First-principles data

We ran r²SCAN on clinopyroxene ZnSiO3 (space group C2/c) and found that its electron-phonon contribution to the band gap temperature coefficient at 300 K (fixed lattice) is -0.85 meV/K, its electron-phonon zero-point renormalization of the band gap (fixed lattice) is -564 meV and its fixed-lattice el-ph ΔEg(300 K) including ZPR is -708 meV.

When Ag2O3 (space group Fdd2) is calculated with r²SCAN, the thermal expansion contribution to the band gap temperature coefficient at 300 K is -0.03 meV/K, the zero-point lattice expansion (ZPLE) contribution to the band gap ZPR is -13 meV and the lattice-expansion term of the band-gap renormalisation at 300 K is -17 meV.

When CaZnP (space group C2/m) is calculated with r²SCAN, the thermal expansion contribution to the band gap temperature coefficient at 300 K is -0.08 meV/K, the zero-point lattice expansion (ZPLE) contribution to the band gap ZPR is -11 meV and the lattice-expansion term of the band-gap renormalisation at 300 K is -27 meV.

When tetragonal MgF2 is calculated with r²SCAN, the thermal expansion contribution to the band gap temperature coefficient at 300 K is -0.23 meV/K, the zero-point lattice expansion (ZPLE) contribution to the band gap ZPR is -83 meV and the lattice-expansion term of the band-gap renormalisation at 300 K is -116 meV.

We ran r²SCAN on Sr6YAl(BO3)6 (space group R-3) and found that its thermal expansion contribution to the band gap temperature coefficient at 300 K is -0.38 meV/K, its zero-point lattice expansion (ZPLE) contribution to the band gap ZPR is -79 meV and its lattice-expansion term of the band-gap renormalisation at 300 K is -156 meV.

When GaScO3 (space group C2/c) is calculated with r²SCAN, the electron-phonon contribution to the band gap temperature coefficient at 300 K (fixed lattice) is -0.71 meV/K, the electron-phonon zero-point renormalization of the band gap (fixed lattice) is -509 meV and the fixed-lattice el-ph ΔEg(300 K) including ZPR is -617 meV.

We ran r²SCAN on PdK2Br4 (space group P4/mmm) and found that its electron-phonon contribution to the band gap temperature coefficient at 300 K (fixed lattice) is -1.25 meV/K, its electron-phonon zero-point renormalization of the band gap (fixed lattice) is -197 meV and its fixed-lattice el-ph ΔEg(300 K) including ZPR is -482 meV.